Calculated properties

formula  symmetry  theory  remark  result
hexagonal chromium(III) arsenite  P63mc  r2SCAN+U  -  cell volume (10 atoms) 130.6 Å³
hexagonal Ba3Ag8  P-6m2  r2SCAN+rVV10  -  cell volume (11 atoms) 299.9 Å³; volume per atom 27.26 Å³
orthorhombic Co3Pd  Imm2  DFT-PBEsol  -  cell volume (8 atoms) 93.06 Å³
orthorhombic ordered In0.8Al0.2P0.6Sb0.4  Imm2  DFT-PBEsol  -  cell volume 553.2 Å³; number of atoms in the cell 20; volume per atom 27.66 Å³
hexagonal Co2MoVP4  P-6m2  DFT-PBE  -  cell volume (Z = 1) 104.6 Å³
Ag2CuAl4  P4/mmm  PET-MAD-S 1.6 (machine-learned potential)  -  cell volume 114.1 Å³; number of formula units Z 1
zinc-blende cobalt mononitride  -  DFT-PBEsol  -  cell volume 73.96 Å³; number of formula units Z 4
monoclinic Th4B2C4O  C2/m  DFT (r2SCAN)  -  cell volume 332.6 Å³; number of formula units Z 2; volume per atom 15.12 Å³
rhombohedral barium aluminum tantalate  R-3m  DFT (r2SCAN)  -  cell volume (hexagonal axes) 807.0 Å³; number of atoms in the cell 60
AgZn14Al  Amm2  DFT (r2SCAN)  -  cell volume 473.3 Å³; number of atoms in the cell 32; volume per atom 14.79 Å³
SbAlO3  R3m  DFT-PBEsol  -  cell volume (hexagonal axes) 168.9 Å³; number of formula units Z 3; volume per atom 11.26 Å³
LaRhGe  P21/c  DFT (r2SCAN)  -  cell volume (Z = 4) 262.4 Å³
tetragonal La2ZrAu3Al4  P-4m2  DFT (r2SCAN)  -  cell volume (10 atoms) 216.5 Å³
antiperovskite manganese nickel nitride  Pm-3m  r2SCAN+rVV10  -  cell volume 57.65 Å³; number of atoms in the cell 5
tetragonal Pb2TiRuO6  P4/mmm  DFT-PBEsol  doubtful  cell volume 120.4 Å³; number of atoms in the cell 10
monoclinic Mg6In5Sb  P2/m  DFT (r2SCAN)  -  cell volume 275.8 Å³; number of formula units Z 1
orthorhombic Ag2GeSbS4  Pmn21  DFT (r2SCAN)  -  cell volume 380.5 Å³; number of atoms in the cell 16; volume per atom 23.78 Å³
trigonal NiAgBi2  P-3m1  DFT-PBEsol  -  cell volume (4 atoms) 87.62 Å³
triclinic MgCdGe2Bi3As  P1  DFT (LDA)  -  cell volume (8 atoms) 243.5 Å³
C11H8BrN3O  P-1  r2SCAN+rVV10  -  cell volume (Z = 2) 498.2 Å³
monoclinic Na2MgGeO4  Pc  DFT-PBE  -  cell volume (Z = 2) 222.7 Å³; volume per atom 13.92 Å³
monoclinic Ba2SrV2O8  C2/m  DFT (r2SCAN)  -  cell volume 478.1 Å³; number of atoms in the cell 26; volume per atom 18.39 Å³
hexagonal lithium orthotantalate  P63mc  hybrid DFT (HSE06)  -  cell volume 179.7 Å³; number of formula units Z 2
orthorhombic RuCoPdNi  Pmmm  WC  -  cell volume (Z = 1) 49.84 Å³; volume per atom 12.46 Å³